Calculated properties

Within r²SCAN, Ni4MgNd (F-43m, #216) is found to have an electric field gradient Vzz at Nd of 0.00 ×10²¹ V/m², an electric field gradient Vzz at Mg of 0.00 ×10²¹ V/m², an electric field gradient Vzz at Ni of -1.65 ×10²¹ V/m², an EFG asymmetry parameter η at the Ni site of 0.00, a modulus of the nickel nuclear quadrupole coupling e²Qq/h of 6.46 MHz and a position of the highest-frequency peak in the nickel NQR spectrum of 3.23 MHz.

Ga3AlN4 (Pm) was studied in r²SCAN, where its electric field gradient Vzz at Al equals 0.27 ×10²¹ V/m², its EFG asymmetry parameter η at the Al site equals 0.42, its modulus of the aluminum nuclear quadrupole coupling e²Qq/h equals 0.951 MHz and its position of the highest-frequency peak in the aluminum NQR spectrum equals 0.276 MHz.